| Crystal | Space group | Method | Remark | Mixing energy relative to SbTe5 and SbSe5 in the P2/m structure [meV atom⁻¹] |
|---|---|---|---|---|
| SbTe2Se3 | Pm | GGA-PBEsol | doubtful: the cell and its end members may not have kept one structure | -32.05 |